Simulation summary

MACE-MPA-0 (machine-learned potential) gives Bi2RuAlO6 (bismuth ruthenium aluminum oxide) (R-3m) a unit cell volume (hexagonal axes, Z = 3) of 376.6 Å³.
DFT-r2SCAN gives TiMo4Ga2 intermetallic (Pmmm) a unit cell volume of 1060 Å³ and a number of atoms in the cell of 70.
r2SCAN+U gives Sr3Fe2MoO9 (strontium iron molybdenum oxide) (C2/m) a unit cell volume (60 atoms) of 734.4 Å³.
DFT-r2SCAN predicts that NaCu2Se2 (sodium copper selenide) (P4_2/m) has a unit cell volume of 221.1 Å³, a number of formula units Z of 2 and a volume per atom of 22.11 Å³.
DFT-r2SCAN gives Co2Sb3Te (Pm) a unit cell volume (6 atoms) of 123.2 Å³.
DFT-r2SCAN predicts that Ti2VMo2Tc2 intermetallic (R-3m) has a unit cell volume (hexagonal axes) of 311.0 Å³ and a number of atoms in the cell of 21.
SevenNet-l3i5 (machine-learned potential) gives RhZr2 (I4/mcm) a unit cell volume of 243.3 Å³ and a number of formula units Z of 4.
DFT-r2SCAN gives Ta4Ru intermetallic (I4/m) a unit cell volume (Z = 2) of 170.1 Å³.
DFT-PBE gives MgCu2VO4 (magnesium copper vanadium oxide) (P-6m2) a unit cell volume of 93.73 Å³ and a number of formula units Z of 1.
DFT-r2SCAN gives Cs3ReN3 (C2/m) a unit cell volume (28 atoms) of 709.2 Å³.
DFT-r2SCAN predicts that CaAs2O6 (P-31m) has a unit cell volume (Z = 1) of 103.7 Å³.
EAM (force field) predicts that Ta2TiCo9 intermetallic (R3m) has a unit cell volume (hexagonal axes) of 446.4 Å³ and a number of formula units Z of 3.
PET-OMAD-S (machine-learned potential) gives Ge2C (Imm2) a unit cell volume (Z = 4) of 177.6 Å³ and a volume per atom of 14.80 Å³.
DFT-PBEsol gives In4Ga4As4Bi3Sb (R3m) a unit cell volume (hexagonal axes) of 1416 Å³ and a number of formula units Z of 3.
DFT-r2SCAN predicts that BaSnO3 (barium tin oxide) (P6_3/mmc) has a unit cell volume of 302.0 Å³ and a number of formula units Z of 4.
DFT-r2SCAN gives Gd3AsO7 (Pnma) a unit cell volume (44 atoms) of 559.7 Å³.